Computed values

With r2SCAN, we obtain for ReKF$_{8}$ (space group P4/nmm) an avg. Bader charge (K) of 0.94 e, an avg. Bader charge (Re) of 3.54 e and an avg. Bader charge (F) of -0.56 e.
With r2SCAN, we obtain for TiLi$_{2}$K$_{4}$Ge$_{4}$O$_{13}$ (space group P4nc) an avg. Bader charge (K) of 0.87 e, an avg. Bader charge (Li) of 0.89 e, an avg. Bader charge (Ti) of 2.29 e, an avg. Bader charge (Ge) of 2.43 e and an avg. Bader charge (O) of -1.33 e.
With r2SCAN, we obtain for TiPt5Al (space group P4/mmm) an avg. Bader charge (Ti) of 1.71 e, an avg. Bader charge (Pt) of -0.79 e and an avg. Bader charge (Al) of 2.21 e.
Calculations on Hg2Te2O7 (space group C2/c) with r2SCAN yield an avg. Bader charge (Hg) of 1.16 e, an avg. Bader charge (Te) of 2.93 e and an avg. Bader charge (O) of -1.17 e.
With r2SCAN+rVV10, we obtain for NO$_{6}$Cl (space group C2/c) an avg. Bader charge (N) of 1.04 e, an avg. Bader charge (Cl) of 3.35 e and an avg. Bader charge (O) of -0.73 e.
With r2SCAN, we obtain for Zn$_{2}$AuLa$_{2}$ (space group C2/m) an avg. Bader charge (La) of 1.32 e, an avg. Bader charge (Au) of -1.38 e and an avg. Bader charge (Zn) of -0.63 e.
Calculations on TaTi$_{5}$O$_{12}$ (space group C2/m) with r2SCAN+U yield an avg. Bader charge (Ti) of 2.36 e, an avg. Bader charge (Ta) of 3.05 e and an avg. Bader charge (O) of -1.24 e.
With r2SCAN, we obtain for AlNi$_{9}$Hf$_{2}$ (space group P4/mmm) an avg. Bader charge (Hf) of 1.59 e, an avg. Bader charge (Ni) of -0.57 e and an avg. Bader charge (Al) of 1.98 e.
Calculations on LaCa$_{3}$Se$_{4}$ (space group I4/mmm) with r2SCAN+rVV10 yield an avg. Bader charge (Ca) of 1.46 e, an avg. Bader charge (La) of 1.67 e and an avg. Bader charge (Se) of -1.51 e.
With r2SCAN, we obtain for Mg$_{6}$Si$_{2}$N (space group Fm-3m) an avg. Bader charge (Si) of -3.04 e and an avg. Bader charge (N) of -2.55 e.
With r2SCAN, we obtain for ScCo3Zn9 (space group C2/m) an avg. Bader charge (Sc) of 1.59 e, an avg. Bader charge (Co) of -0.33 e and an avg. Bader charge (Zn) of -0.07 e.
With r2SCAN, we obtain for In$_{3}$ZnAu$_{4}$Ba$_{2}$ (space group P-4m2) an avg. Bader charge (Ba) of 1.34 e, an avg. Bader charge (Au) of -1.03 e, an avg. Bader charge (Zn) of 0.26 e and an avg. Bader charge (In) of 0.39 e.
Calculations on BeK$_{2}$Si$_{4}$O$_{10}$ (space group P2$_{1}$/c) with r2SCAN yield an avg. Bader charge (K) of 0.89 e, an avg. Bader charge (Be) of 1.77 e, an avg. Bader charge (Si) of 3.33 e and an avg. Bader charge (O) of -1.69 e.
With r2SCAN+rVV10, we obtain for cubic Rb$_{2}$HgC$_{4}$N$_{4}$ an avg. Bader charge (Rb) of 0.90 e, an avg. Bader charge (Hg) of 0.79 e, an avg. Bader charge (C) of 0.84 e and an avg. Bader charge (N) of -1.48 e.
Calculations on Sc4SnSbN (space group Cmcm) with r2SCAN yield an avg. Bader charge (Sc) of 1.50 e, an avg. Bader charge (Sn) of -2.07 e, an avg. Bader charge (Sb) of -1.94 e and an avg. Bader charge (N) of -2.00 e.
Calculations on YCaIO$_{6}$ (space group P-31c) with r2SCAN yield an avg. Bader charge (Ca) of 1.68 e, an avg. Bader charge (Y) of 2.28 e, an avg. Bader charge (I) of 3.66 e and an avg. Bader charge (O) of -1.27 e.